Simulation summary

compound; symmetry; system; method; binding energy (BE) of one additional O atom [eV]; V(host + one O atom) − V(host) [Å^3]; ΔM_tot of the cell on adding one O atom [μ_B]
Ti3Se; Cmcm; O_i; r2SCAN; 5.20; 0.8; 0.00